First-principles data

With r2SCAN, we obtain for La6Mg3Zn in P21/m an average volume of lanthanum atoms by Bader partitioning of 33.1 Å3, an average volume of magnesium atoms by Bader partitioning of 28.0 Å3 and an average volume of zinc atoms by Bader partitioning of 30.8 Å3.
Calculations on SrSc₄O₆ in Cmcm with r2SCAN yield an average volume of strontium atoms by Bader partitioning of 15.1 Å3, an average volume of scandium atoms by Bader partitioning of 9.2 Å3 and an average volume of oxygen atoms by Bader partitioning of 13.5 Å3.
With r²SCAN+rVV10, we obtain for Ca₇SBr₁₂ in R3̄ an average volume of calcium atoms by Bader partitioning of 13.6 Å3, an average volume of sulfur atoms by Bader partitioning of 34.6 Å3 and an average volume of bromine atoms by Bader partitioning of 41.5 Å3.
Calculations on SrNi₅Si₃ in Cmcm with r2SCAN yield an average volume of strontium atoms by Bader partitioning of 17.3 Å3, an average volume of nickel atoms by Bader partitioning of 13.3 Å3 and an average volume of silicon atoms by Bader partitioning of 14.1 Å3.
With r2SCAN, we obtain for BaNb(PO4)2 in C2/m an average volume of barium atoms by Bader partitioning of 25.4 Å3, an average volume of niobium atoms by Bader partitioning of 10.5 Å3, an average volume of phosphorus atoms by Bader partitioning of 2.8 Å3 and an average volume of oxygen atoms by Bader partitioning of 16.3 Å3.
With r²SCAN+U, we obtain for In₃CrO₆ in R3̄ an average volume of indium atoms by Bader partitioning of 12.2 Å3, an average volume of chromium atoms by Bader partitioning of 7.8 Å3 and an average volume of oxygen atoms by Bader partitioning of 13.0 Å3.
With r2SCAN, we obtain for TlAtO₃ in R3m an average volume of thallium atoms by Bader partitioning of 27.0 Å3, an average volume of astatine atoms by Bader partitioning of 15.4 Å3 and an average volume of oxygen atoms by Bader partitioning of 15.0 Å3.
Calculations on Cs₈Au₄HCl₃ in R3̄m with r²SCAN+rVV10 yield an average volume of cesium atoms by Bader partitioning of 40.4 Å3, an average volume of gold atoms by Bader partitioning of 50.2 Å3, an average volume of hydrogen atoms by Bader partitioning of 25.3 Å3 and an average volume of chlorine atoms by Bader partitioning of 39.0 Å3.
With r2SCAN, we obtain for batisite (Na₂BaTi₂Si₄O₁₄) in Ima2 an average volume of sodium atoms by Bader partitioning of 8.9 Å3, an average volume of barium atoms by Bader partitioning of 23.4 Å3, an average volume of titanium atoms by Bader partitioning of 7.2 Å3, an average volume of silicon atoms by Bader partitioning of 2.7 Å3 and an average volume of oxygen atoms by Bader partitioning of 16.1 Å3.
With r2SCAN, we obtain for DyOsB4 in Pbam an average volume of dysprosium atoms by Bader partitioning of 13.2 Å3, an average volume of osmium atoms by Bader partitioning of 15.2 Å3 and an average volume of boron atoms by Bader partitioning of 8.1 Å3.
Calculations on Ba₂Pd₇ in R3̄m with r2SCAN yield an average volume of barium atoms by Bader partitioning of 23.4 Å3 and an average volume of palladium atoms by Bader partitioning of 19.1 Å3.
With r2SCAN, we obtain for Co₂Pd₂Pt in Immm an average volume of cobalt atoms by Bader partitioning of 10.5 Å3, an average volume of palladium atoms by Bader partitioning of 15.1 Å3 and an average volume of platinum atoms by Bader partitioning of 17.1 Å3.